Simulation summary

A V_{Te} center in Cd4SSe2Te (I-42m) was studied in r2SCAN+rVV10 with HSE06 band edges (remark: further charges may be stable), where its (0/+2) defect level above the top of the valence band equals 0.99 eV and its (0/+2) defect level below the bottom of the conduction band equals 0.56 eV.

Within r2SCAN+rVV10, Bi2Li2NaPu (P-3m1) is found to have a Drude plasma energy ħΩ_p of 0.72 eV, an rms electron group velocity at EF of 2.22 ×10⁵ m/s, a ρ·λ of 417 ×10⁻¹⁶ Ω m², a smallest principal plasma frequency of 0.36 eV, a plasma frequency along the direction where it is highest of 0.85 eV and a ρ × λ (best axis) of 309 ×10⁻¹⁶ Ω m².

A (411) slab of Ge3Ta4W (I4/mcm) was studied in r²SCAN, where its WF equals 4.2 eV.

Within r²SCAN, alpha-sodium metaaluminate is found to have a calculated Eg (direct) of 5.91 eV.

NbV5W6 (Immm) was studied in r²SCAN, where its unscreened Drude plasma energy equals 6.99 eV, its minimum unscreened plasma energy over polarizations equals 6.64 eV, its lowest plasmon energy ħω_pl equals 23.98 eV, its −ε′/ε″ (633 nm) equals 0.01, its absorptance averaged over the solar spectrum in the opaque limit equals 35 % and its T_lum (film thickness 10 nm) equals 18 %.

Within PET-MAD-S 1.6 (machine-learned potential), ClK2N2 (C2/m) is found to have a lowest optical phonon frequency at Γ (imaginary shown as negative) of 105.8 cm^-1.

Within r2SCAN+rVV10, Bi4GeSe7 (P-3m1) is found to have a volume of 28 Å³/atom.

Within r²SCAN, P14Si8Sr3 (P2_1/c) is found to have a K0 of 56 GPa.